DFT results

Task: estimate the GGA-PBEsol result for Y6CSe5 (C2/m, No. 12).
Answer: conventional cell volume (Z = 2) 527.8 Å³

Q: What does SevenNet-0 (machine-learned potential) give for RbHgF3 (Pm-3m)?
A: The conventional cell volume is 99.39 Å³ and the number of atoms in the cell is 5.

Q: What does HISS give for Ta2Ti3WRu6 (Immm)?
A: The conventional cell volume (24 atoms) is 353.5 Å³.

Task: estimate the r²SCAN result for BaCa5HfO8 (Immm).
Answer: conventional cell volume 465.9 Å³, number of atoms in the cell 30 and volume per atom 15.53 Å³